First-principles data

At the r²SCAN level, tetragonal La₂Au₃Zn₄Al (P4̄m2) shows an E_above_hull of 35 meV atom⁻¹, an energy of cohesion of 3.35 eV/atom, a DOS(E_F) of 0.60 per eV per atom, a γ_bare of 14.2 mJ/(mol K²), a D_calc of 9.40 g cm⁻³ and a spin-orbit-corrected formation energy per atom of -0.609 eV/atom.

At the r²SCAN level, Sc2Rh4GaAl (P4/mmm) shows an E_above_hull of 0.0 meV atom⁻¹, an energy of cohesion of 5.63 eV/atom, a DOS(E_F) of 0.12 per eV per atom, a γ_bare of 2.24 mJ/(mol K²) and a D_calc of 8.40 g cm⁻³.